First-principles data

At the r²SCAN level, CeIr3Si2 [Imma] shows a ħω_p of 2.50 eV, a root-mean-square Fermi velocity of 2.57 ×10⁵ m/s, an interconnect figure of merit ρλ of 30.9 ×10⁻¹⁶ Ω m², a lowest Drude plasma frequency of 1.88 eV, an ωp,max of 3.40 eV and a resistivity–mean free path product along the best axis of 18.8 ×10⁻¹⁶ Ω m².

According to r²SCAN, Hf2TaAl [P4/mmm] has a ħω_p of 3.93 eV, a root-mean-square Fermi velocity of 3.57 ×10⁵ m/s, an interconnect figure of merit ρλ of 12.5 ×10⁻¹⁶ Ω m², a lowest Drude plasma frequency of 3.55 eV, an ωp,max of 4.59 eV and a resistivity–mean free path product along the best axis of 9.15 ×10⁻¹⁶ Ω m².

According to r²SCAN, CaRh2Al3 [Cmcm] has a ħω_p of 3.67 eV, a root-mean-square Fermi velocity of 5.02 ×10⁵ m/s, an interconnect figure of merit ρλ of 19.9 ×10⁻¹⁶ Ω m², a lowest Drude plasma frequency of 3.15 eV, an ωp,max of 4.05 eV and a resistivity–mean free path product along the best axis of 16.3 ×10⁻¹⁶ Ω m².

According to r²SCAN, ordered Ba0.375Sr0.125Ca0.5 [I4/mmm] has a ħω_p of 2.07 eV, a root-mean-square Fermi velocity of 2.49 ×10⁵ m/s, an interconnect figure of merit ρλ of 31.5 ×10⁻¹⁶ Ω m², a lowest Drude plasma frequency of 1.75 eV, an ωp,max of 2.21 eV and a resistivity–mean free path product along the best axis of 27.7 ×10⁻¹⁶ Ω m².

At the r²SCAN level, La7AsN5 [Cmcm] shows a ħω_p of 2.23 eV, a root-mean-square Fermi velocity of 3.74 ×10⁵ m/s, an interconnect figure of merit ρλ of 39.7 ×10⁻¹⁶ Ω m², a lowest Drude plasma frequency of 1.16 eV, an ωp,max of 2.80 eV and a resistivity–mean free path product along the best axis of 26.6 ×10⁻¹⁶ Ω m².

According to r2SCAN+U, Mn2OF3 [C2/m] has a ħω_p of 0.33 eV, a root-mean-square Fermi velocity of 0.81 ×10⁵ m/s, an interconnect figure of merit ρλ of 399 ×10⁻¹⁶ Ω m², a lowest Drude plasma frequency of 0.19 eV, an ωp,max of 0.51 eV and a resistivity–mean free path product along the best axis of 200 ×10⁻¹⁶ Ω m².

At the r²SCAN level, CrPtB [Cmcm] shows a ħω_p of 3.07 eV, a root-mean-square Fermi velocity of 3.13 ×10⁵ m/s, an interconnect figure of merit ρλ of 18.6 ×10⁻¹⁶ Ω m², a lowest Drude plasma frequency of 1.63 eV, an ωp,max of 4.56 eV and a resistivity–mean free path product along the best axis of 8.72 ×10⁻¹⁶ Ω m².

According to r²SCAN, SrIr2Zn2 [I4/mmm] has a ħω_p of 2.16 eV, a root-mean-square Fermi velocity of 3.94 ×10⁵ m/s, an interconnect figure of merit ρλ of 44.6 ×10⁻¹⁶ Ω m², a lowest Drude plasma frequency of 1.68 eV, an ωp,max of 2.90 eV and a resistivity–mean free path product along the best axis of 26.1 ×10⁻¹⁶ Ω m².

According to r²SCAN, H-phase Ti2CS has a ħω_p of 2.72 eV, a root-mean-square Fermi velocity of 3.88 ×10⁵ m/s, an interconnect figure of merit ρλ of 29.4 ×10⁻¹⁶ Ω m², a lowest Drude plasma frequency of 2.43 eV, an ωp,max of 2.85 eV and a resistivity–mean free path product along the best axis of 26.9 ×10⁻¹⁶ Ω m².

At the r²SCAN level, Ti4RhIr [C2/m] shows a ħω_p of 3.84 eV, a root-mean-square Fermi velocity of 4.64 ×10⁵ m/s, an interconnect figure of merit ρλ of 15.6 ×10⁻¹⁶ Ω m², a lowest Drude plasma frequency of 3.15 eV, an ωp,max of 4.17 eV and a resistivity–mean free path product along the best axis of 13.3 ×10⁻¹⁶ Ω m².

At the r²SCAN level, Sc3Ru2PtGa3 [P-62m] shows a ħω_p of 3.60 eV, a root-mean-square Fermi velocity of 3.73 ×10⁵ m/s, an interconnect figure of merit ρλ of 16.0 ×10⁻¹⁶ Ω m², a lowest Drude plasma frequency of 2.75 eV, an ωp,max of 4.88 eV and a resistivity–mean free path product along the best axis of 9.05 ×10⁻¹⁶ Ω m².

According to r²SCAN, Y2CoAuAl4 [Amm2] has a ħω_p of 3.60 eV, a root-mean-square Fermi velocity of 4.87 ×10⁵ m/s, an interconnect figure of merit ρλ of 19.9 ×10⁻¹⁶ Ω m², a lowest Drude plasma frequency of 2.43 eV, an ωp,max of 4.57 eV and a resistivity–mean free path product along the best axis of 12.5 ×10⁻¹⁶ Ω m².

At the r²SCAN level, BaCrCoP2 [I-4m2] shows a ħω_p of 1.99 eV, a root-mean-square Fermi velocity of 2.64 ×10⁵ m/s, an interconnect figure of merit ρλ of 35.8 ×10⁻¹⁶ Ω m², a lowest Drude plasma frequency of 1.23 eV, an ωp,max of 2.28 eV and a resistivity–mean free path product along the best axis of 28.1 ×10⁻¹⁶ Ω m².

At the r²SCAN level, Ag2BiTeO6 [R-3] shows a ħω_p of 1.35 eV, a root-mean-square Fermi velocity of 1.47 ×10⁵ m/s, an interconnect figure of merit ρλ of 42.5 ×10⁻¹⁶ Ω m², a lowest Drude plasma frequency of 1.04 eV, an ωp,max of 1.48 eV and a resistivity–mean free path product along the best axis of 36.5 ×10⁻¹⁶ Ω m².

According to r2SCAN+rVV10, Ag2GeSbTe4 [P2/m] has a ħω_p of 4.28 eV, a root-mean-square Fermi velocity of 8.43 ×10⁵ m/s, an interconnect figure of merit ρλ of 23.2 ×10⁻¹⁶ Ω m², a lowest Drude plasma frequency of 3.96 eV, an ωp,max of 4.49 eV and a resistivity–mean free path product along the best axis of 21.5 ×10⁻¹⁶ Ω m².

At the r²SCAN level, PdCu2Au [P4/mmm] shows a ħω_p of 6.67 eV, a root-mean-square Fermi velocity of 9.42 ×10⁵ m/s, an interconnect figure of merit ρλ of 10.9 ×10⁻¹⁶ Ω m², a lowest Drude plasma frequency of 6.37 eV, an ωp,max of 7.23 eV and a resistivity–mean free path product along the best axis of 9.33 ×10⁻¹⁶ Ω m².